At the PBEsol+DMFT level, a (110) film of WRu2Si (about 8 Å thick (on the ordered crystal's own axes), with Fe for the outermost Ru) shows a Sommerfeld constant of 25.096 mJ/(mol K²).

According to PBEsol+DMFT, YRuCo2Ga4(10-10) surface in R-3m, no. 166 (3.5 Å thick film) has a Sommerfeld constant of 59.152 mJ/(mol K²).

At the r2SCAN level, PdAu2In2 in R-3m, no. 166 shows an energy above hull (E_hull) of 91 meV atom⁻¹, a cohesive energy (E_coh) of 3.42 eV atom⁻¹, a Fermi-level density of states of 0.26 per eV per atom, a bare electronic specific heat coefficient γ of 3.05 mJ/(mol K²), a D_calc of 13.18 g/cm3 and an E_form (SOC) of -0.270 eV atom⁻¹.

According to r²SCAN, harmonic, chalcopyrite magnesium silicon nitride (MgSiN2) in I-42d, no. 122 has an upper bound over lower bound of the lowest forbidden phonon frequency range (DFT-r2SCAN, 1 if there is none) of 1.02, a zero-point energy (ZPE) calculated with r2SCAN of 98.6 meV atom⁻¹ and a lattice vibrational entropy (r2SCAN, T = 298 K) of 43.2 J/(mol K).

At the PBEsol+DMFT level, NbNiSi(100) surface in P4/nmm, no. 129 (3.5 Å thick film) shows a Sommerfeld constant of 8.931 mJ/(mol K²).

According to PBEsol+DMFT, ScRhPtPd in Pmmm, no. 47 has a Sommerfeld constant of 11.412 mJ/(mol K²).

According to r2SCAN, Nb2ZnC in P63/mmc, no. 194 has an energy above hull (E_hull) of 81 meV atom⁻¹, a cohesive energy (E_coh) of 5.92 eV atom⁻¹, a Fermi-level density of states of 0.30 per eV per atom, a bare electronic specific heat coefficient γ of 2.84 mJ/(mol K²) and a D_calc of 7.52 g/cm3.

According to a learned potential, harmonic, at constant volume, without any electrons' part, on a structure that the potential relaxed and DFT didn't, AuSi7(P2O7)8 in P-1, no. 2 has a MLIP harmonic CV(298 K) of 1144 J/(mol K).

According to r2SCAN, Mg3Ag4Al2 in C2/m, no. 12 has an energy above hull (E_hull) of 62 meV atom⁻¹, a cohesive energy (E_coh) of 2.75 eV atom⁻¹, a Fermi-level density of states of 0.25 per eV per atom, a bare electronic specific heat coefficient γ of 5.31 mJ/(mol K²) and a D_calc of 5.76 g/cm3.

According to PBEsol+DMFT, TaCoRh2 in P4/mmm, no. 123 has a Sommerfeld constant of 7.888 mJ/(mol K²).

At the r2SCAN level, Na2C2O4N8·3H2O in C2 shows a heat capacity at constant volume (50 K) of 75 J/(mol K), a heat capacity at constant volume (100 K) of 160 J/(mol K), a heat capacity at constant volume (200 K) of 260 J/(mol K), a heat capacity at constant volume (298 K) of 332 J/(mol K), a heat capacity at constant volume (600 K) of 460 J/(mol K) and a heat capacity at constant volume (1000 K) of 530 J/(mol K).

According to r2SCAN, Ag2HgSiS4 in I-42m, no. 121 has a S_vib at 50 K of 68.0 J/(mol K), a S_vib at 100 K of 132.0 J/(mol K), a S_vib at 200 K of 228.8 J/(mol K), a S_vib at 298 K of 297.6 J/(mol K), a S_vib at 600 K of 428.8 J/(mol K) and a S_vib at 1000 K of 528.8 J/(mol K).

At the r2SCAN level, EuGdMg2 in P4/mmm shows an energy above hull (E_hull) of 8 meV atom⁻¹, a cohesive energy (E_coh) of 2.50 eV atom⁻¹, a Fermi-level density of states of 0.92 per eV per atom, a bare electronic specific heat coefficient γ of 8.72 mJ/(mol K²) and a D_calc of 4.91 g/cm3.

According to PBEsol+DMFT, SrRuPF(100) surface in P4/nmm, no. 129 (6.0 Å thick film) has a Sommerfeld constant of 6.040 mJ/(mol K²).

According to r²SCAN, quasi-harmonic to first order, at constant pressure, with the electrons' part, if any, Sc6FeAl2 in Fm-3m has a Cp(300 K) from r2SCAN of 221.4 J/(mol K).

At the r2SCAN level, Pb-doped Ni3In7 (Pb on 4/14 In sites) (remark: it fails the test of stability) shows a volume change vs. the unreacted elements of -9.18 %, a ΔHf of -0.0732 eV/atom and a signed distance to the convex hull of competing phases (negative if stable) of 0.097 eV/atom.

At the r2SCAN level, YRhPt2Ge2 in P-3m1, no. 164 shows an energy above hull (E_hull) of 57 meV atom⁻¹, a cohesive energy (E_coh) of 5.65 eV atom⁻¹, a Fermi-level density of states of 0.40 per eV per atom, a bare electronic specific heat coefficient γ of 5.70 mJ/(mol K²), a D_calc of 11.63 g/cm3 and an E_form (SOC) of -0.851 eV atom⁻¹.

At the r2SCAN level, PdCrO4 in Cmmm shows a heat capacity at constant volume (50 K) of 6.6 J/(mol K), a heat capacity at constant volume (100 K) of 32.4 J/(mol K), a heat capacity at constant volume (200 K) of 79.2 J/(mol K), a heat capacity at constant volume (298 K) of 106.2 J/(mol K), a heat capacity at constant volume (600 K) of 136.2 J/(mol K) and a heat capacity at constant volume (1000 K) of 144.6 J/(mol K).

At the r2SCAN level, melt-quenched amorphous Ni–Ir–Ta (52 at.% Ni, 39 at.% Ir and 9 at.% Ta) (remark: a learned potential made the glass; some cells are partly ordered) shows a vibrational entropy at 300 K of 4.17 k_B per atom and a zero-point energy (ZPE) of 30.7 meV atom⁻¹.

According to r²SCAN+U, MgMn2(BO3)2 in R-3, no. 148 has a S_vib at 50 K of 8 J/(mol K), a S_vib at 100 K of 37 J/(mol K), a S_vib at 200 K of 110 J/(mol K), a S_vib at 298 K of 174 J/(mol K), a S_vib at 600 K of 321 J/(mol K) and a S_vib at 1000 K of 449 J/(mol K).

According to r²SCAN+rVV10, harmonic, at constant volume, AgPtAsS2 in Cmc21, no. 36 has a molar heat capacity at constant volume at 298 K (harmonic, r²SCAN) of 113.5 J/(mol K).

At the PBEsol+DMFT level, Ti3In in Pm-3m, no. 221 shows a Sommerfeld constant of 12.732 mJ/(mol K²).

At the PBEsol+DMFT level, RhAu4 in Immm, no. 71 shows a Sommerfeld constant of 12.160 mJ/(mol K²).

At the r2SCAN level, Sc2Mg2AuHgZn2 in P-4m2, no. 115 shows an energy above hull (E_hull) of 5 meV atom⁻¹, a cohesive energy (E_coh) of 2.76 eV atom⁻¹, a Fermi-level density of states of 0.29 per eV per atom, a bare electronic specific heat coefficient γ of 5.52 mJ/(mol K²), a D_calc of 7.51 g/cm3 and an E_form (SOC) of -0.505 eV atom⁻¹.

At the r2SCAN level, HfAuGa2 in P4/mmm, no. 123 shows a cohesive energy (E_coh) of 4.32 eV atom⁻¹, a Fermi-level density of states of 0.32 per eV per atom, a bare electronic specific heat coefficient γ of 3.00 mJ/(mol K²), a D_calc of 12.47 g/cm3 and an E_form (SOC) of -0.466 eV atom⁻¹.

At the r2SCAN level, Pd5AuIn4 in P4/mmm shows an energy above hull (E_hull) of 27 meV atom⁻¹, a cohesive energy (E_coh) of 3.86 eV atom⁻¹, a Fermi-level density of states of 0.32 per eV per atom, a bare electronic specific heat coefficient γ of 7.6 mJ/(mol K²), a D_calc of 11.5 g/cm3 and an E_form (SOC) of -0.505 eV atom⁻¹.

At the r²SCAN+U level, PbCr3(BO3)4 in R32, no. 155 shows an energy above hull (E_hull) of 40 meV atom⁻¹, a Fermi-level density of states of 0.04 per eV per atom, a bare electronic specific heat coefficient γ of 2.0 mJ/(mol K²), a D_calc of 5.04 g/cm3 and an E_form (SOC) of -2.365 eV atom⁻¹.

According to r²SCAN+rVV10, AgGaTeS in Cc, no. 9 has a heat capacity at constant volume (50 K) of 40.0 J/(mol K), a heat capacity at constant volume (100 K) of 66.8 J/(mol K), a heat capacity at constant volume (200 K) of 87.6 J/(mol K), a heat capacity at constant volume (298 K) of 94.0 J/(mol K), a heat capacity at constant volume (600 K) of 98.4 J/(mol K) and a heat capacity at constant volume (1000 K) of 99.2 J/(mol K).

According to PBEsol+DMFT, BaIrRhO6 in P-31c has a Sommerfeld constant of 7.659 mJ/(mol K²).

At the r2SCAN level, CaInSn in P21/c shows an energy above hull (E_hull) of 76 meV atom⁻¹, a cohesive energy (E_coh) of 3.08 eV atom⁻¹, a Fermi-level density of states of 0.19 per eV per atom, a bare electronic specific heat coefficient γ of 1.35 mJ/(mol K²), a D_calc of 5.20 g/cm3 and an E_form (SOC) of -0.499 eV atom⁻¹.

According to r2SCAN, Zr3P in Pnma, no. 62 has an energy above hull (E_hull) of 19 meV atom⁻¹, a cohesive energy (E_coh) of 6.04 eV atom⁻¹, a Fermi-level density of states of 0.81 per eV per atom, a bare electronic specific heat coefficient γ of 7.64 mJ/(mol K²) and a D_calc of 6.35 g/cm3.

According to PBEsol, Co3RhSi8 in Pm-3m has an average linear thermal expansion coefficient at 300 K of 8.233 ×10⁻⁶ K⁻¹, an overall Grueneisen parameter (T = 300 K) of 1.742, a CP(T = 300 K) of 261.6 J/(mol K) and an entropy at 298.15 K of 261.6 J/(mol K).